Calculated properties

| crystal | symmetry | functional | result |
|---|---|---|---|
| SnZrS₄ | Imma | r2SCAN | volume of the conventional unit cell (Z = 4) 574.1 Å³ |
| GaNaO₂ | R3̄m | MS2 | conventional cell volume (hexagonal axes) 147.0 Å³; number of atoms in the cell 12 |
| FeB₃ | P2₁/m | r2SCAN | unit cell volume (Z = 2) 58.08 Å³ |
| AlCl₃ | C2/m | rVV10 | cell volume 358.2 Å³; number of atoms in the cell 16; volume per atom 22.39 Å³ |
| HfZr3Hg2 | P4mm | MS-B86bl | unit cell volume 132.6 Å³; number of formula units Z 1 |
| PtSnZrS₆ | P3m1 | HSE06+D3(BJ) | volume of the unit cell (Z = 1) 180.9 Å³; volume per atom 20.10 Å³ |
| Sr₇GeNb₁₆O₃₂ | Cm | r2SCANh | unit-cell volume 1484 Å³; number of formula units Z 2; volume per atom 13.25 Å³ |
| ordered Ba₀.₇₅Sr₀.₂₅Zn₂ | P3m1 | r2SCAN | unit cell volume 292.2 Å³; number of atoms in the cell 12 |
| Au₂HPS₄ | P1 | PET-MAD-S 1.6 (machine-learned potential) | cell volume 194.9 Å³; number of atoms in the cell 8 |
| MnTa12Mo11O48 | Fmmm | r2SCAN+U | cell volume 3436 Å³; number of atoms in the cell 288; volume per atom 11.93 Å³ |
| Ir5Pd | P4/mmm | MACE-MPA-0 (machine-learned potential) | cell volume V (6 atoms) 87.15 Å³ |
| GaZn₄AgOs₂ | R3̄m | PBE | volume of the unit cell (hexagonal axes, Z = 3) 352.1 Å³ |
| BNH | C2/m | r2SCAN+rVV10 | volume of the conventional unit cell 214.6 Å³; number of atoms in the cell 24 |
| MgZnO2 | P4/mmm | vdW-DF-cx | unit cell volume 39.07 Å³; number of atoms in the cell 4 |
| PdTaTiHf | P4mm | r2SCAN | conventional cell volume (4 atoms) 70.60 Å³ |
| MgRb₂Sb₄O₁₂ | C2/m | r2SCAN+rVV10 | cell volume (38 atoms) 631.2 Å³ |
| Ta3W2Mo3 | Imm2 | PET-MAD-S 1.6 (machine-learned potential) | cell volume V (16 atoms) 265.1 Å³ |
| CoAg2Cu | P4mm | EAM (force field) | unit-cell volume 58.18 Å³; number of atoms in the cell 4; volume per atom 14.54 Å³ |
| HfAuMg2 | F-43m | HSE06 | cell volume V 307.1 Å³; number of atoms in the cell 16 |
| NiPdCaP₂ | I4̄m2 | SG4 | volume of the unit cell (10 atoms) 150.7 Å³ |
| CoIr3Sb4S4 | R3 | SevenNet-0 (machine-learned potential) | unit-cell volume (hexagonal axes) 663.0 Å³; number of atoms in the cell 36 |
| SnHgCu₂Se₂Te₂ | Fmm2 | PBEsol | volume of the conventional unit cell (Z = 4) 858.5 Å³ |
| fluorite-type PtAl2 | Fm-3m | RPBE | cell volume 215.9 Å³; number of formula units Z 4 |
| Ta2Mo2Co11Ni | Amm2 | MACE-MPA-0 (machine-learned potential) | cell volume (Z = 2) 380.4 Å³; volume per atom 11.89 Å³ |